| compound | space group | theory | result |
|---|---|---|---|
| rhombohedral lanthanum cobaltate | - | r²SCAN+U | conventional cell volume (hexagonal axes, 30 atoms) 334.8 Å³; volume per atom 11.16 Å³ |
| ordered Sn$_{0.4}$Ge$_{0.2}$Si$_{0.4}$ | R-3m | r2SCAN meta-GGA | unit cell volume (hexagonal axes) 786.4 Å³; number of atoms in the cell 30 |
| BaLaZn2 | P4/mmm | r2SCAN meta-GGA | cell volume V (Z = 1) 119.6 Å³ |
| FrBiF$_{6}$ | R-3 | r2SCAN meta-GGA | unit cell volume (hexagonal axes) 471.6 Å³; number of formula units Z 3 |
| ordered TaAs$_{0.5}$P$_{0.5}$ | P-6m2 | DFT (PBEsol) | unit cell volume 64.88 Å³; number of atoms in the cell 4 |
| Zr$_{8}$C$_{3}$N$_{2}$ | C2/m | DFT (PBEsol) | cell volume 396.3 Å³; number of formula units Z 2 |
| magnesium telluride (MgTe) | Pnma | rev-vdW-DF2 | volume of the conventional unit cell 268.3 Å³; number of atoms in the cell 8 |
| Ni$_{4}$Bi$_{3}$Sb | P-6m2 | MACE-MPA-0 (machine-learned potential) | volume of the unit cell 155.4 Å³; number of formula units Z 1 |